DFT results

compound, space group, method, remark, result
Ti2MnFeCu2Al2, P-4m2, PBEsol, -, net magnetic moment 0.19 μB/formula unit
Ti4Ru5Sb2, P3m1, r2SCAN, -, magnetic moment 0.00 μB per formula unit
LiZrCu4, F-43m, r2SCAN, -, net magnetic moment 0.00 μB per formula unit
Ta6Mo, C2/m, r2SCAN+rVV10, -, magnetic moment 0.00 μB/formula unit
Mn4B2S6O25, P-3, r2SCAN+U, -, magnetic moment 0.00 μB/formula unit
Tl3SbSe3, P213, r2SCAN+rVV10, -, total spin moment 0.00 μB/formula unit
CsMnI3, P63/mmc, r2SCAN+U+rVV10, -, magnetic moment 0.00 μB/formula unit
Pr4Co3O10, I4/mmm, r2SCAN+U, 4f moments left out, magnetic moment 5.00 μB/formula unit
MgBr2, P42/nmc, r2SCAN+rVV10, -, net magnetic moment 0.00 μB per formula unit
Ca3B2N4, R-3m, r2SCAN, -, total magnetization 0.00 μB per formula unit
Mg2Mn3O8, P63mc, vdW-DF-cx, -, net moment 9.00 μB/formula unit
Cs2MgMnCl6, Fm-3m, r2SCAN+U+rVV10, -, total magnetic moment per formula unit 0.00 μB
La6CuZn5, Immm, r2SCAN, -, magnetic moment 0.00 μB/formula unit
Zr2VN3, Immm, r2SCAN, other calculations of this phase find no net moment, net moment 2.17 μB/formula unit
CrSb2F12, P-1, LDA, -, total magnetic moment 4.00 μB/formula unit
RbHf2N3, I4/mmm, r2SCAN, -, total magnetic moment 0.00 μB per formula unit
CoPt4Cu7, P2/m, r2SCAN, another spin order may be lower, total spin moment 2.78 μB per formula unit
Ba2UNiO6, Fm-3m, LMBJ, -, net magnetic moment 2.0 μB per formula unit
Li4Zn2Fe3S7, C2, r2SCAN, -, net magnetic moment 0.00 μB per formula unit
Ba2InOsO6, Fm-3m, r2SCAN, -, magnetic moment 0.00 μB/formula unit
CrAlF6, R-3, AK13, -, total spin moment 3.00 μB per formula unit
KNaMnCl6, P312, SCAN+rVV10, another spin order may be lower, magnetic moment 3.00 μB per formula unit
La2Pt, C2/m, r2SCAN, -, total magnetic moment 0.5 μB/formula unit
KYSiS4, P21, r2SCAN, -, magnetic moment 0.00 μB/formula unit
Sr3YVO6, C2/c, PBE+U, another spin order may be lower, total magnetic moment 2.00 μB/formula unit
Fe3Co, R-3m, r2SCAN, -, total spin moment 9.81 μB per formula unit
Fe2P2O7, C2/m, optPBE-vdW, other calculations of this phase find no net moment, net moment 8.00 μB/formula unit
ThSiS, I4/mmm, r2SCAN+rVV10, -, magnetic moment 0.00 μB per formula unit
Ba5Sc2Nb14O23F2, I4/mmm, PBEsol, -, total magnetic moment 0.00 μB/formula unit
ZrBe16Ge15As32, P-4, r2SCAN, -, magnetic moment 0.00 μB per formula unit
FePt2Ag, P4/mmm, WC, other calculations of this phase find no net moment, total magnetic moment 3.46 μB per formula unit
TiCo2In, Fm-3m, r2SCAN, doubtful; other calculations of this phase find no net moment, total spin moment 1.18 μB per formula unit